Simulation summary

[SevenNet-l3i5+D3(BJ) (machine-learned potential)] monoclinic ordered K0.4Na0.6Br (space group C2/m): unit cell volume = 601.6 Å³, number of atoms in the cell = 20
[DFT-PBEsol] tetragonal Nb2TiN3 (space group I4/mmm): conventional cell volume (12 atoms) = 121.5 Å³
[r2SCAN+U] trigonal Cr2GaFrO8 (space group P-3): cell volume V (Z = 1) = 201.8 Å³
[DFT-r2SCAN] hexagonal ordered Hf0.5Ti0.5Ni2Al (space group P-6m2): conventional cell volume (8 atoms) = 109.0 Å³
[PBE+D3(BJ)] trigonal GaAuS2 (space group P3m1): unit-cell volume = 85.12 Å³, number of atoms in the cell = 4, volume per atom = 21.28 Å³
[SOGGA] orthorhombic Al8Ni2Rh4IrAg (space group Imm2): volume of the conventional unit cell (32 atoms) = 420.2 Å³
[MEAM (force field)] trigonal Co2Mn (space group P-3m1): conventional cell volume (Z = 1) = 34.05 Å³
[DFT-PBEsol] Ag2Al2Se3S (space group C2): unit cell volume (16 atoms) = 370.0 Å³
[DFT (LDA)] cubic PbSe (space group Pm-3m): unit cell volume (Z = 1) = 49.10 Å³
[DFT-HSE06] cubic Hf2Gd2O7 (space group Fd-3m): volume of the unit cell = 1170 Å³, number of atoms in the cell = 88
[HISS] tetragonal InCoSc2 (space group P4/mmm): volume of the conventional unit cell = 78.15 Å³, number of atoms in the cell = 4
[DFT-r2SCAN] tetragonal ordered In0.5Ga0.25Al0.25As (space group P-4m2): conventional cell volume = 204.0 Å³, number of atoms in the cell = 8